Calculated properties

tetragonal Mo5Si3 (I4/mcm)
functional: DFT-PBEsol
conventional cell volume (32 atoms): 449.9 Å³

Sr2Ir2GaGe (P4mm)
functional: hybrid DFT (HSE06)
conventional cell volume (Z = 1): 141.0 Å³